Computed values

With SevenNet-l3i5 (machine-learned potential), we obtain for beta-tin in I4$_1$/amd, No. 141 a unit-cell volume (4 atoms) of 113.5 Å³.
Calculations on AlGaS$_4$Sr in P4/nbm, No. 125 with r2SCAN yield a unit-cell volume (14 atoms) of 333.2 Å³ and a volume per atom of 23.80 Å³.
With r2SCAN, we obtain for YAB (YAB) in R32, No. 155 a unit cell volume (hexagonal axes, 60 atoms) of 539.4 Å³ and a volume per atom of 8.990 Å³.
Calculations on Al$_2$Co$_6$Mg$_3$Si in Immm, No. 71 with PBEsol yield a cell volume V (Z = 2) of 282.4 Å³ and a volume per atom of 11.77 Å³.